Calculated properties

r2SCAN+rVV10 gives a Ba$_{2}$ZrO$_{4}$(001)/tetragonal barium titanate (110) stack, lattice match 3 a work of separation per unit area of 0.583 J/m², a smallest cross-interface atomic separation of 2.65 Å and a dipole-induced potential shift at the interface of -0.964 eV.

r2SCAN+rVV10 predicts that Pnma Sb2Se3(100) on I-42d MgSiAs2(101) has a work of separation per unit area of 0.396 J/m², a smallest cross-interface atomic separation of 2.40 Å and a dipole-induced potential shift at the interface of -0.428 eV.

r2SCAN+rVV10 gives P63/mcm Zr5Si3(10-10) on P4/mmm TiAl(110) a work of separation per unit area of 3.28 J/m², a smallest cross-interface atomic separation of 2.67 Å and a Φ(Zr$_{5}$Si$_{3}$) − Φ(TiAl) of -0.36 eV.

r2SCAN+rVV10 predicts that a ScPt$_{3}$(100)/Ca$_{4}$As$_{2}$O(001) stack (remark: this method failed a lab check: work of separation) has a work of separation per unit area of 1.88 J/m².

r2SCAN+rVV10 predicts that a thallium(I) oxide (0001)/hafnium disulfide (0001) stack has a work of separation per unit area of 0.37 J/m², a smallest cross-interface atomic separation of 3.73 Å and a dipole-induced potential shift at the interface of -0.59 eV.

r2SCAN+rVV10 predicts that a BaMg$_{2}$As$_{2}$(10-11)/selenium(10-10) stack has a work of separation per unit area of 0.528 J/m², a smallest cross-interface atomic separation of 2.45 Å and a dipole-induced potential shift at the interface of -0.928 eV.

r2SCAN+rVV10 gives Pmn21 AgCd2GaS4(110) on P63mc ZnO(10-10) a work of separation per unit area of 0.88 J/m², a smallest cross-interface atomic separation of 2.26 Å and a dipole-induced potential shift at the interface of 0.20 eV.

r2SCAN+rVV10 predicts that Pm-3m SrHg(100) on I-4 ZnGa2Te4(100) (remark: this method failed a lab check: work of separation) has a work of separation per unit area of 1.14 J/m².